First-principles data

Formula  Space group  Case  Theory  Debye temperature from elastic wave velocities [K]
HgCsFCl$_2$  P2$_1$/m, monoclinic  -  PBEsol  117.9
CuNiSb$_2$  P-3m1, trigonal  -  PBEsol  290.9
KFr$_3$Br$_3$Cl  Amm2, orthorhombic  -  HSE06  102.9
CaRb$_2$Cl$_4$  I4/mmm, tetragonal  -  vdW-DF-cx  219.1
AuPd$_3$Ni$_2$  Cmmm, orthorhombic  -  EAM (force field)  266.9
AlRhMo$_2$  P4/mmm, tetragonal  lattice parameters set to Mo$_2$RhCo values  r2SCAN  491.4
ZnSiO3  Amm2  -  PBE0+SOC  514.4
Al$_3$In$_2$P$_4$Sb  Imm2, orthorhombic  -  PET-OMat-S (machine-learned potential)  350.6